First-principles data

At the r²SCAN with spin–orbit coupling level, ordered CdTe0.75S0.25 (space group Pmm2) (remark: The undoped crystal's own electrons and holes change the coefficient by 10 μV/K or more up to 10¹⁸ per cm³ at 900 K, and the second set's often at heavier doping and lower temperature too. Those values hang on the gap, and on giving electrons and holes the same relaxation time. r2SCAN usually makes a gap too narrow. HSE06 gives these bands a gap of 1.15 eV) shows a undoped conductivity over relaxation time (600 K) of 0.0012 ×10¹⁸ per Ω m s and a undoped conductivity over relaxation time (900 K) of 0.031 ×10¹⁸ per Ω m s.